First-principles data

## BiSr₂SbO₂S₃ (P1̄, triclinic), P-1 order with 80% unlike pairs
LC-ωPBE results
remark: doubtful: it includes the strain energy of another functional's geometry
energy per atom referenced to the Cm atomic arrangement: -1.495 meV per atom

## Al₂AuAgTe₄ (I4̄, tetragonal)
r2SCAN+rVV10 and r2SCAN results
maximum longitudinal piezoelectric stress coefficient: 0.14 C/m2
largest longitudinal piezoelectric modulus d: 2.8 pC/N
maximum piezoelectric strain constant in shear: 7.5 pC/N
hydrostatic d coefficient magnitude: 0.0 pC/N
piezoelectric voltage constant g_33 maximized over crystal orientation: 27.1 mV m/N
largest electromechanical coupling k_t²: 0.2 %

## BaMg3TiN4 (Cm), C on N's site, site 2a at 0.62 0 0.37, in the growth that favours it most
r2SCAN with HSE06 band edges results
formation energy with the Fermi level at midgap: 1.69 eV

## fluorite CdF2 (Fm-3m), at 300 K
r2SCAN results
phonon frequency at which cumulative κ_lat reaches 50% of the total: 99 cm^-1
phonon frequency at which cumulative κ_lat reaches 90% of the total: 262 cm^-1

## InAgTeSe (Cc, monoclinic), selenium-site vacancy (VSe), in the growth that favours it most
r2SCAN+rVV10 with HSE06 band edges results
formation energy with the Fermi level at midgap: 1.70 eV

## Cu2CdSiSe2S2 (Fmm2), at 600 K
r2SCAN results
median heat-carrier MFP: 41 nm
median phonon group velocity (heat-carrying modes): 2.1 km s⁻¹
median lifetime of heat-carrying phonons: 14 ps

## MgVO3 (Cmcm), -3% biaxial strain in the (010) plane, other dimensions held
rSCAN results
net spin moment: 0.20 Bohr magnetons per atom

## SnPtSe (Pca2₁, orthorhombic), bromine-on-selenium substitution (BrSe)
r2SCAN with HSE06 band edges results
remark: further charges may be stable
(+1/0) CTL above the VBM: 0.64 eV
donor ionization energy (+1/0): 0.00 eV

## C₁₆H₁₆Br₂O₄S₂ (C2/c, monoclinic)
r2SCAN+rVV10 results
size of the Br NMR quadrupolar coupling C_Q: 598 MHz
highest ν_NQR(Br): 299 MHz

## ZnMgO₂ (P4/mmm, tetragonal), at 15 GPa
DD-r2SCANH results
theoretical bandgap energy: 5.09 eV
experimental value: Mg0.5Zn0.5O (alloy): band gap = 4.5 eV (film)

## AlGaP₂ (P4̄m2, tetragonal)
r2SCAN results
average volume per atom: 20.4 Å³ per atom

## ZrSc₂Cs₃Te₆ (C2/m, monoclinic)
r2SCAN+rVV10 results
abs(m_spin) on Zr (SOC): 0.33 μB
total spin moment (SOC included): 0.84 μB per formula unit

## half-Heusler RuTaSb
r2SCAN results
single-axis rms displacement u_rms (Ta, 0 K): 0.027 Å
single-axis rms displacement u_rms (Ru, 0 K): 0.031 Å
single-axis rms displacement u_rms (Sb, 0 K): 0.031 Å

## OsB2 on GaN(000-1)
r2SCAN results
interface energy E_int: 2.11 J m⁻²

## Nb3B2 (P4/mbm)
r2SCAN results
shear modulus: 176 GPa
Young's modulus: 426 GPa
ν: 0.21
crystallographic density D_x: 7.86 g/cm^3
bulk modulus B: 245 GPa
universal anisotropic index: 0.05
experimental value: density = 7.95 g/cm³ (tetragonal, theoretical density from lattice)

## Co₃Te₂Se₂ (C2/m, monoclinic)
r2SCAN results
bulk elastic modulus: 74 GPa

## La4Nb6O19 (I23)
r2SCAN results
remark: the magnetic order is undecided
maximum magnetic moment on an individual atom: 0.13 μB
saturation magnetic polarisation J_s: 0.06 T

## VPuF₆ (P1̄, triclinic)
HSE06 results
theoretical min. direct gap: 2.74 eV

## InAu₅Ba (R3̄m, rhombohedral)
r2SCAN results
electron occupation of the 5p subshell per indium atom: 2.5
DOS-weighted average of E − E_F over occupied In 5p states: -3.01 eV

## PrBr₂Cl (P2₁/m, monoclinic)
r2SCAN+rVV10 results
electron density-of-states effective mass: 1.2 mₑ
effective density of states in the conduction band at 300 K: 3.4e+19 per cm³
energy offset of the second conduction band from the first: 0.17 eV
m_h*: 2.3 mₑ
hole density-of-states effective mass: 3.0 mₑ
effective DOS N_v (T = 300 K): 1.3e+20 per cm³

## YTi2Si2 (I4/mmm)
r2SCAN results
D(E_F): 0.32 per eV per atom

## W₂ZnLa₂Ba₂O₁₂ (R3̄, rhombohedral)
r2SCAN results
stiffness coefficient c11: 213 GPa
stiffness coefficient c12: 94.2 GPa
stiffness coefficient c13: 66.2 GPa
stiffness coefficient c33: 162 GPa
stiffness coefficient c44: 47.7 GPa
stiffness coefficient c14: 13.9 GPa

## Hg₆EuNa (P6̄m2, hexagonal)
r2SCAN results
average volume per atom: 25.3 Å³ per atom

## C₂₄H₃₄O₆ (C2, monoclinic)
r2SCAN+rVV10 shifted to the HSE06 gap results
threshold energy for direct absorption of 1 per micrometer: 4.87 eV
theoretical excess of the optical onset over the energy gap: 0.05 eV
threshold energy for direct absorption of 10 per micrometer: 4.89 eV
α_dir(589 nm): 0.00 per μm
maximum theoretical PV efficiency for a 0.5-micrometer-thick absorber (direct absorption only): 0.0 %